{"formula": "Ba₁₂Ag₆Al", "sg": "Im3̄", "xc": "r2SCAN", "E_coh [eV per atom]": 2.54, "density ρ [g/cm³]": 4.81}
{"formula": "Ba₆RhAu₂S", "sg": "R3", "xc": "r2SCAN", "single-crystal elastic constant C15 [GPa]": -0.5}